Crystal, Symmetry, Case, Method, Volume [Å³ per atom]
Zr2PtNi3Si4, P-4m2, -, vdW-DF2, 15.3
FeRhCoSi, F-43m, -2% uniaxial strain along [001], HSE12s, 12.3
C2Sb2O6S2, C2/c, at 6 GPa, optB88-vdW, 14.7
MnAmTeO6, C2/c, -, r²SCAN+U, 13.2